Calculated properties

[SevenNet-0 (machine-learned potential)] IrO2 (iridium oxide) (P4_2/mnm, #136), neutral missing oxygen atom (V_O), 24-atom cell, Ir-rich: defect formation enthalpy ΔHf = 1.95 eV
[r2SCAN+rVV10] MgHg2CdTe4 (magnesium mercury cadmium telluride) (I-42m, #121), neutral missing tellurium atom (V_Te), Te-rich: defect formation enthalpy ΔHf = 1.95 eV
[r2SCAN] intermetallic WMo5Ir4Pt2 (Pmm2, #25), neutral tungsten antisite on the platinum site (W_Pt) (site 1 of 2), 48-atom cell, from the pure elements: defect formation enthalpy ΔHf = 1.53 eV
[OFR2] intermetallic VWCr2 (Fm-3m, #225), neutral missing chromium atom (Va_Cr), 32-atom cell, from the pure elements: defect formation enthalpy ΔHf = 2.97 eV
[r2SCAN] CrRh2Sn (I4/mmm), neutral Cr vacancy, 32-atom cell, from the pure elements: defect formation enthalpy ΔHf = 1.41 eV
[PET-OMat-S (machine-learned potential)] SrZn3Ga (I4mm), neutral Sr vacancy, 25-atom cell, from the pure elements: defect formation enthalpy ΔHf = 2.58 eV
[r2SCAN] HfPtPd2Te8 (hafnium platinum palladium telluride) (P3m1, #156), neutral native tellurium interstitial (Te_i), 36-atom cell, from the pure elements: defect formation enthalpy ΔHf = 1.04 eV
[optB88-vdW] intermetallic CoPtNi3Al3 (P4mm, #99), neutral nickel antisite on the cobalt site (Ni_Co), 32-atom cell, from the pure elements (remark: doubtful: it includes the strain energy of another functional's geometry): defect formation enthalpy ΔHf = -0.01 eV